| compound | symmetry | method | remark | result |
|---|---|---|---|---|
| SnSrGeO₅ | No. 15 | r²SCAN | - | ε∞ 3.47; minimum optical phonon frequency at q = 0 56 cm-1; maximum phonon frequency ω_max at Γ (with NAC) 836 cm-1; frequency of the softest polar mode 67 cm-1; static birefringence Δn(0) 0.673 |
| MgCeRbBr₆ | No. 163 | r²SCAN+U | - | calculated bandgap energy 2.14 eV |
| kagome-staircase nickel orthovanadate | - | r²SCAN+U shifted to the HSE06 gap | - | refractive index n (λ → ∞) 2.23; ε∞ 4.97; refractive index n (λ = 589 nm) 2.32; birefringence Δn at long wavelengths 0.035; double refraction for 589 nm light 0.032; Abbe value 19 |
| MnAg₂SrS₄ | No. 121 | r²SCAN | - | shear modulus of elasticity 14.8 GPa; elastic modulus (E) 40.4 GPa; Poisson coefficient 0.36; ρ_calc 4.65 g/cm3; B 38.1 GPa; elastic anisotropy index Aᵁ 1.5 |
| monolayer α-In2Se3 (octahedral In down) on AuAl2(111) | - | r²SCAN+rVV10 | the sheet didn't stay whole | unrelaxed work of separation W_sep 1.58 J/m2; interlayer distance 2.38 angstrom; contact work function 4.51 eV; shift of the vacuum level caused by the 2D overlayer -0.657 eV |
| Bi₃Sc₄ | No. 220 | r²SCAN+rVV10 | - | net magnetization 0.20 T; spin polarization ratio at the Fermi level 98 % |
| TaW | P4/nmm | r²SCAN | - | imaginary part of the relative permittivity at 633 nm 22 |
| Sn₄CuNi₃La₂ | No. 115 | r²SCAN | - | average La Bader charge 1.53 e; average Ni Bader charge -0.62 e; average Cu Bader charge -0.37 e; average Sn Bader charge -0.20 e |
| SnPb₄S₅ | No. 139 | r²SCAN+rVV10 | - | ΔEf -0.62 eV/atom |
| Sc₂Sb contact to germanium(110) | - | r²SCAN with HSE06 band edges | this method failed its lab check | barrier height ΦBn 0.47 eV; barrier height ΦBp 0.18 eV |
| Ir₉NbHf₂ | No. 164 | SevenNet-0 (machine-learned potential) | - | K0 287 GPa |
| KHgS₃C₃N₃ | No. 11 | r²SCAN | has imaginary modes; without LO-TO splitting | maximum zone-center phonon frequency (no LO-TO splitting) 2175 cm-1 |
| Ru₆ScP₄ | No. 187 | r²SCAN | without LO-TO splitting | maximum zone-center phonon frequency (no LO-TO splitting) 452 cm-1 |
| K3Hg2PtO6 | C2/m | r²SCAN | - | Pt spin moment magnitude (with SOC) 0.21 Bohr magnetons; total ms (with SOC) 0.81 μB per formula unit |
| BiNdSr₂O₆ | No. 14 | r²SCAN | - | position of the strongest infrared absorption band 264 cm-1; IIR of the strongest band 1015 km/mol; total infrared absorption intensity 7940 km/mol; ωLO,max 626 cm-1 |
| SnInCu₂Au₂ | No. 107 | MACE-MPA-0 (machine-learned potential) | - | lowest zone-center optical phonon frequency (negative if imaginary) 34.15 cm-1 |